First-principles data

- CuSb2 (Pnnm): DFT-r2SCAN field gradient Vzz (Cu) 0.76 ×10²¹ V/m², field gradient's asymmetry (Cu) 0.26, quadrupole coupling size (Cu) 4.03 MHz, highest NQR line (Cu) 2.04 MHz, field gradient Vzz (Sb) 7.39 ×10²¹ V/m², field gradient's asymmetry (Sb) 0.59
- Sc2PtIn (P4/mmm): DFT-r2SCAN field gradient Vzz (Sc) 0.93 ×10²¹ V/m², field gradient's asymmetry (Sc) 0.00, quadrupole coupling size (Sc) 4.97 MHz, highest NQR line (Sc) 1.07 MHz, field gradient Vzz (In) -6.06 ×10²¹ V/m², field gradient's asymmetry (In) 0.00
- CdGeO3 (C2/c): DFT-r2SCAN field gradient Vzz (Ge) -10.2 ×10²¹ V/m², field gradient's asymmetry (Ge) 0.45, quadrupole coupling size (Ge) 48.3 MHz, highest NQR line (Ge) 7.92 MHz
- CsAlVF6 (Imma): r²SCAN+U field gradient Vzz (Cs) 1.16 ×10²¹ V/m², field gradient's asymmetry (Cs) 0.86, quadrupole coupling size (Cs) 0.096 MHz, highest NQR line (Cs) 0.019 MHz, field gradient Vzz (Al) 1.37 ×10²¹ V/m², field gradient's asymmetry (Al) 0.07
- ordered InAs0.75P0.25 (P-43m): r²SCAN+rVV10 field gradient Vzz (In) -0.76 ×10²¹ V/m², field gradient's asymmetry (In) 0.00, quadrupole coupling size (In) 14.2 MHz, highest NQR line (In) 2.37 MHz, field gradient Vzz (As) -1.32 ×10²¹ V/m², field gradient's asymmetry (As) 0.00
- Zr5MoRu4 (P4/mmm): DFT-r2SCAN field gradient Vzz (Mo) 5.47 ×10²¹ V/m², field gradient's asymmetry (Mo) 0.00, quadrupole coupling size (Mo) 2.91 MHz, highest NQR line (Mo) 0.873 MHz
- SrYCuS3 (Pnma): DFT-r2SCAN field gradient Vzz (Cu) -1.14 ×10²¹ V/m², field gradient's asymmetry (Cu) 0.66, quadrupole coupling size (Cu) 6.04 MHz, highest NQR line (Cu) 3.23 MHz
- TlBa2RuO6 (C2/m): DFT-r2SCAN field gradient Vzz (Ru) 0.34 ×10²¹ V/m², field gradient's asymmetry (Ru) 0.50, quadrupole coupling size (Ru) 3.77 MHz, highest NQR line (Ru) 1.08 MHz
- ScPdIn (P-62m): DFT-r2SCAN field gradient Vzz (Sc) 1.28 ×10²¹ V/m², field gradient's asymmetry (Sc) 0.60, quadrupole coupling size (Sc) 6.81 MHz, highest NQR line (Sc) 1.41 MHz, field gradient Vzz (In) 8.77 ×10²¹ V/m², field gradient's asymmetry (In) 0.62
- YRuAl (Pbcm): DFT-r2SCAN field gradient Vzz (Y) 6.82 ×10²¹ V/m², field gradient's asymmetry (Y) 0.70, field gradient Vzz (Ru) 9.12 ×10²¹ V/m², field gradient's asymmetry (Ru) 0.72, quadrupole coupling size (Ru) 101 MHz, highest NQR line (Ru) 28.1 MHz
- ZrCu2Al2 (I4/mmm): DFT-r2SCAN field gradient Vzz (Zr) 4.99 ×10²¹ V/m², field gradient's asymmetry (Zr) 0.00, quadrupole coupling size (Zr) 21.2 MHz, highest NQR line (Zr) 6.37 MHz, field gradient Vzz (Cu) 0.44 ×10²¹ V/m², field gradient's asymmetry (Cu) 0.00
- Pr2HfS5 (Pnma): DFT-r2SCAN field gradient Vzz (Hf) -12.2 ×10²¹ V/m², field gradient's asymmetry (Hf) 0.92, quadrupole coupling size (Hf) 994 MHz, highest NQR line (Hf) 194 MHz
- La3MgNi8 (R3m): DFT-r2SCAN field gradient Vzz (Mg) -0.16 ×10²¹ V/m², field gradient's asymmetry (Mg) 0.00, quadrupole coupling size (Mg) 0.771 MHz, highest NQR line (Mg) 0.231 MHz
- CaY2CSb (P4/mmm): DFT-r2SCAN field gradient Vzz (Ca) -9.61 ×10²¹ V/m², field gradient's asymmetry (Ca) 0.00, quadrupole coupling size (Ca) 9.48 MHz, highest NQR line (Ca) 2.03 MHz, field gradient Vzz (Y) -28.6 ×10²¹ V/m², field gradient's asymmetry (Y) 0.09
- TlBiIn2Br6 (P2_1/c): r²SCAN+rVV10 field gradient Vzz (In) 1.94 ×10²¹ V/m², field gradient's asymmetry (In) 0.99, quadrupole coupling size (In) 36.3 MHz, highest NQR line (In) 5.53 MHz
- MgFeV(P2O7)2 (P1): r²SCAN+U field gradient Vzz (V) -5.92 ×10²¹ V/m², field gradient's asymmetry (V) 0.58, quadrupole coupling size (V) 7.45 MHz, highest NQR line (V) 1.54 MHz